Calculated properties

Crystal & Space group & Case & Functional & Result \\
\hline
Ag$_2$RbF$_4$ & C2/c, monoclinic & - & r2SCAN & magnetic moment 0.0 μB per atom \\
SnRbICl$_2$ & P2$_1$/m, monoclinic & - & r²SCAN+rVV10 & hull distance 15 meV atom⁻¹; cohesive energy 3.13 eV atom⁻¹; D$_{calc}$ 3.83 g/cm^3; formation energy with SOC -1.447 eV atom⁻¹ \\
La2Ni3PtAs4 & P-4m2 & - & r2SCAN & lanthanum electric field gradient (V$_{zz}$) -2.33 ×10²¹ V/m²; La-site field-gradient asymmetry parameter 0.69; absolute value of eQV_zz/h at the lanthanum nucleus 11.6 MHz; max. NQR freq. (La) 2.36 MHz \\
VPb$_2$NaF$_8$ & P-1, triclinic & - & r²SCAN+U & hull distance 48 meV atom⁻¹; D$_{calc}$ 5.98 g/cm^3; formation energy with SOC -2.764 eV atom⁻¹ \\
GeC & P-6m2, hexagonal & biaxial ε$_∥$ = -2%, (0001) plane & r2SCAN & minimum optical phonon frequency ω$_{min}$ at the Γ point (imaginary modes negative) 100.9 1/cm \\
MnCdCu$_3$SbO$_6$ & C2, monoclinic & start: HSE06 & spin-polarised G0W0@HSE06 & separation between the conduction band edge and the lowest unoccupied d level in G₀W₀ starting from HSE06 3.78 eV \\
TmTlS$_2$ & R-3m, rhombohedral & - & r²SCAN + spin-orbit coupling & intrinsic σ/τ at 900 K 0.00097 ×10¹⁸ per Ω m s \\
MoRh2Zn & P4/mmm & - & PET-MAD-S 1.6 (machine-learned potential) & minimum optical phonon frequency ω$_{min}$ at the Γ point (imaginary modes negative) 130.4 1/cm \\
La$_2$CF$_2$ & P-3m1, trigonal & - & HSE06 & calculated bandgap 1.6 eV \\
Ti$_3$N$_2$S & P6$_3$/mmc, hexagonal & - & r2SCAN & resistivity × MFP, worst axis 21.5 ×10⁻¹⁶ Ω m² \\
CaMgCu2Al2 & P-3m1 & - & SevenNet-0 (machine-learned potential) & E$_f$ -0.3 eV atom⁻¹ \\
VCoI$_6$ & C2/m, monoclinic & - & HSE06 & largest absolute integrated magnetization in any Co atomic sphere 2.60 μB; largest absolute integrated magnetization in any V atomic sphere 1.98 μB \\
Nb$_4$InTe$_4$Se$_4$ & R3m, rhombohedral & - & r²SCAN+rVV10 & DOS-weighted average of E − E$_{VBM}$ over occupied Te 5s states -11.14 eV; Te 5p orbital occupancy per atom 4.3; DOS-weighted average of E − E$_{VBM}$ over occupied Te 5p states -2.66 eV; Se 4p orbital occupancy per atom 4.3; DOS-weighted average of E − E$_{VBM}$ over occupied Se 4p states -3.25 eV \\
Ba2PdAs2 & C2/m & - & r²SCAN+rVV10 & real part ε$_1$ of the complex permittivity for 633 nm light 5.9; dielectric loss factor ε″ at 633 nm wavelength 9.8 \\
SnCrPdO$_6$ & P4$_2$nm, tetragonal & - & r2SCAN & magnetic moment 0.0 μB per atom \\
BiPd$_6$Sc$_{12}$ & Im-3, cubic & - & r2SCAN & electronic density of states at the Fermi level N(E$_F$) 0.51 per eV per atom \\